Computed values

Within DFT-r2SCAN, CaZn3Se4 (Pm) is found to have a cell volume V of 204.4 Å³, a number of atoms in the cell of 8 and a volume per atom of 25.55 Å³. potassium platinum selenide (K₂Pt₃Se₄) (Fmmm, #69) was studied in r2SCAN0, where its cell volume V equals 943.9 Å³, its number of atoms in the cell equals 36 and its volume per atom equals 26.22 Å³. delafossite CuAlO2 (R-3m) was studied in DFT-PBEsol, where its unit cell volume (hexagonal axes) equals 119.1 Å³ and its number of atoms in the cell equals 12. Mg2Cd3S4Se (Imm2) was studied in DFT-PBEsol, where its unit-cell volume equals 489.5 Å³, its number of formula units Z equals 2 and its volume per atom equals 24.47 Å³. Within r2SCAN+rVV10, Y2FeC2 (Pnma) is found to have a volume of the unit cell (20 atoms) of 306.2 Å³. Within DFT-r2SCAN, lutetium iridium selenide (LuIrSe₃) (Pnma, #62) is found to have a conventional cell volume (Z = 4) of 410.4 Å³. Within DFT-PBEsol, magnesium beryllium mercury sulfide (MgBeHg₂S₄) (I4̄2m, #121) is found to have a cell volume V of 340.2 Å³ and a number of formula units Z of 2. the Ag-Al compound AgAl (R3̄m, #166) was studied in DFT-r2SCAN, where its unit cell volume (hexagonal axes) equals 198.5 Å³ and its number of formula units Z equals 6. α-KHF₂ (I4/mcm, #140) was studied in DFT-r2SCAN, where its unit cell volume equals 212.2 Å³, its number of atoms in the cell equals 16 and its volume per atom equals 13.26 Å³. NaLiB₂C₂ (P6₃/mmc, #194) was studied in DFT-r2SCAN, where its unit cell volume equals 102.1 Å³ and its number of formula units Z equals 2. the Ba-Ir-Cd compound BaIrCd₂ (Cmcm, #63) was studied in DFT-r2SCAN, where its volume of the unit cell (16 atoms) equals 415.0 Å³. Ag2PdSn (P-6m2) was studied in DFT-r2SCAN, where its conventional cell volume (Z = 1) equals 75.45 Å³. Within PET-OMAD-S (machine-learned potential), magnesium zirconium nitride (MgZrN₂) (I4₁/amd, #141) is found to have a unit cell volume (16 atoms) of 180.1 Å³. Within DFT-PBEsol, MgPt2Co (C2/m) is found to have a volume of the unit cell (Z = 2) of 111.7 Å³. cotunnite-type ZrO₂ was studied in DFT-r2SCAN, where its unit cell volume equals 121.3 Å³, its number of atoms in the cell equals 12 and its volume per atom equals 10.11 Å³. Within rVV10, C₇H₆Bi₂ (P2₁, #4) is found to have a cell volume V (30 atoms) of 415.6 Å³.